Computed values

formula  space group  method  result
ScZn2  P-62m  r²SCAN  energy above hull 19 meV/atom; cohesive energy 2.71 eV/atom; states at Fermi level 0.40 per eV per atom; unenhanced Sommerfeld coefficient 2.85 mJ/(mol K²); density 5.73 g/cm³
La5RuTe4 (lanthanum ruthenium telluride)  I4/m  r2SCAN+rVV10  energy above hull 15 meV/atom; cohesive energy 5.30 eV/atom; states at Fermi level 0.86 per eV per atom; unenhanced Sommerfeld coefficient 20.2 mJ/(mol K²); density 6.58 g/cm³; formation energy with spin-orbit coupling -1.512 eV/atom